Y(OH)2Br in P21/m was studied in optB86b-vdW, where its V/N equals 12.6 Å³ per atom. La4O4(O2)F2 in #35 was studied in r2SCAN meta-GGA, where its crystal density equals 5.72 g/cm³ and its cohesive energy equals 6.43 eV/atom.